Simulation summary

Within r²SCAN, Y6TeO12 (R-3) is found to have an energy of a vacancy of O in a face of 2.89 eV.